Calculated properties

r2SCAN meta-GGA run on KSrIr4Si4 (space group P4/mmm) finished: enthalpy of formation = -0.8 eV per atom
PBEsol, from the optical spectrum run on Mg2Ru2Ge (space group P4/mbm), wavelength: 633, thickness: 10 finished: plasma frequency of the conduction electrons = 3.21 eV